First-principles data

DFT-r2SCAN predicts that trigonal SnTe2 in P-3m1 has a formation enthalpy of -0.13 eV/atom.
r2SCAN+rVV10 gives orthorhombic Cs3La2Bi3 in Pmmn a formation enthalpy of -0.76 eV/atom.